## dzharkenite (FeSe₂), P incorporated on the Se sublattice (PSe)
r²SCAN with HSE06 band edges results
number of unpaired electrons (q = 0): 1
number of unpaired electrons (q = -1): 0.00

## sillenite Bi₁₂GeO₂₀, vanadium incorporated on the Ge sublattice
r²SCAN with HSE06 band edges results
remark: further charges may be stable
number of unpaired electrons (q = +1): 0.00
number of unpaired electrons (q = 0): 1

## ZnGa2O4 (space group Imma), interstitial O
r²SCAN with HSE06 band edges results
remark: further charges may be stable
number of unpaired electrons (q = 0): 0.00
number of unpaired electrons (q = -1): 1
number of unpaired electrons (q = -2): 0.00

## gamma-Si3N4 (space group Fd-3m), Si vacancy, site 16d at 0.5 0.5 0.5
r²SCAN with HSE06 band edges results
number of unpaired electrons (q = +4): 0.00
number of unpaired electrons (q = +3): 1
number of unpaired electrons (q = +2): 0.00
number of unpaired electrons (q = +1): 5
number of unpaired electrons (q = 0): 2
number of unpaired electrons (q = -1): 3